DFT results

- TlYbZnCl7 (P-1): DFT-r2SCAN volume of the conventional unit cell (40 atoms) 1085 Å³, volume per atom 27.13 Å³
- Ga3Al3P2Sb4 (Cm): DFT-PBEsol volume of the conventional unit cell (24 atoms) 619.3 Å³
- Ti2N (R-3m): PET-MAD-S 1.6 (machine-learned potential) volume of the conventional unit cell (hexagonal axes) 112.1 Å³, number of atoms in the cell 9
- calcite (CaCO3): PET-MAD-S 1.6 (machine-learned potential) volume of the conventional unit cell (hexagonal axes, 30 atoms) 368.9 Å³
- Li2NiSn (F-43m): DFT-r2SCAN volume of the conventional unit cell 229.9 Å³, number of formula units Z 4, volume per atom 14.37 Å³
- B1 LaSb: DFT-PBE volume of the conventional unit cell 280.3 Å³, number of formula units Z 4
- Cs2LiAgCl4 (P4mm): DFT-HSE06 volume of the conventional unit cell 247.5 Å³, number of formula units Z 1
- V11S21 (R-3): DFT-r2SCAN volume of the conventional unit cell (hexagonal axes) 3548 Å³, number of atoms in the cell 192, volume per atom 18.48 Å³